When NiSnF6 (R-3) (at 300 K) is calculated with r²SCAN+U, the median mean free path of heat-carrying phonons is 23 nm, the median group speed of heat-conducting phonon modes is 2.9 km s⁻¹ and the median phonon scattering time for heat-carrying modes is 7.8 ps.